Computed values

When orthorhombic Na2AgAs in Cmcm is calculated with PBE, the unit cell volume is 375.0 Å³ and the number of atoms in the cell is 16.
We ran CHGNet 0.3.0 (machine-learned potential) on Pb4SeTe3 in R-3m and found that its unit cell volume (hexagonal axes, 24 atoms) is 819.4 Å³ and its volume per atom is 34.14 Å³.
We ran r2SCAN on monoclinic Cs3CuO3 in C2/m and found that its unit cell volume (28 atoms) is 695.5 Å³ and its volume per atom is 24.84 Å³.
We ran PET-MAD-S 1.6 (machine-learned potential) on Zn2SnGeP4 in I-4 and found that its unit cell volume (16 atoms) is 340.9 Å³.